Compound & Symmetry & Theory & Result \\
\hline
SiGe & P21 & PBEsol & volume of the conventional unit cell (12 atoms) 228.2 Å³ \\
AgZn3InSe5 & P1 & PBEsol & cell volume V 483.9 Å³; number of formula units Z 2 \\
Pt & - & r2SCAN & unit cell volume 61.62 Å³; number of atoms in the cell 4 \\
cubic perovskite PbSnO3 & Pm-3m & CHGNet 0.3.0 (machine-learned potential) & unit cell volume 70.27 Å³; number of formula units Z 1; volume per atom 14.05 Å³ \\
hafnium oxide (HfO2) & P42/nmc & PET-OMAD-S (machine-learned potential) & volume of the unit cell 65.18 Å³; number of atoms in the cell 6 \\
palladium gold arsenide (Pd2AuAs6) & Pca21 & r2SCAN & unit cell volume (36 atoms) 681.5 Å³ \\
tungsten molybdenum nitride (W5MoN6) & P3m1 & BEEF-vdW & unit cell volume (Z = 1) 143.2 Å³; volume per atom 11.94 Å³ \\
Sc-Ta-Bi compound ScTaBi & I4/mmm & r2SCAN & cell volume (12 atoms) 266.2 Å³ \\